Computed values

optB88-vdW predicts that the La-Ni-Ir-Zn compound La3NiIr2Zn3 (P-62m) (remark: doubtful: it includes the strain energy of another functional's geometry) has a formation energy of -0.62 eV/atom.